Calculated properties

r2SCAN predicts that Zr2Al (space group I4/mcm) has a cell volume of 252.2 Å³ and a number of formula units Z of 4.
SCAN predicts that SrTaIr (space group P4/nmm) has a cell volume of 149.2 Å³ and a number of formula units Z of 2.
MACE-MPA-0+D3(BJ) (machine-learned potential) predicts that H4SnNCl3 (space group R3) has a cell volume (hexagonal axes) of 526.4 Å³ and a number of atoms in the cell of 27.
r2SCAN+rVV10 gives Y7MnCl12 (space group R-3) a cell volume (hexagonal axes, 60 atoms) of 1648 Å³.
optB88-vdW predicts that PbGeP2 (space group I-42d) has a cell volume (16 atoms) of 401.6 Å³.
r2SCAN predicts that Zr3Sn (space group Pm-3m) has a cell volume of 89.12 Å³ and a number of formula units Z of 1.
r2SCAN+U gives Fe4V3O12 (space group R-3) a cell volume (hexagonal axes, 114 atoms) of 1189 Å³.
r2SCAN gives PbSc2O2 (space group I4/mmm) a cell volume of 174.6 Å³ and a number of formula units Z of 2.
rigid-ion Morse (force field) predicts that Ba7CaSn8O24 (space group Pm-3m) has a cell volume of 556.1 Å³ and a number of atoms in the cell of 40.
PBEsol predicts that Mg2ZrTiO6 (space group I4/m) has a cell volume of 226.3 Å³ and a number of formula units Z of 2.
BLYP+D3(BJ) gives ilmenite-type magnesium metagermanate a cell volume (hexagonal axes) of 302.8 Å³, a number of formula units Z of 6 and a volume per atom of 10.09 Å³.
LDA gives ZrTiTe4Br4 (space group C2) a cell volume of 535.9 Å³ and a number of atoms in the cell of 20.
r2SCAN gives CaSb2O6 (space group P63/mcm) a cell volume (Z = 2) of 245.2 Å³.
r2SCAN gives silver metagermanate (space group P212121) a cell volume (24 atoms) of 343.6 Å³.
r2SCAN gives BaZrNbSe5 (space group P-6) a cell volume (8 atoms) of 234.4 Å³.
r2SCAN predicts that AlTi2O5 (space group Cmcm) has a cell volume of 346.9 Å³ and a number of atoms in the cell of 32.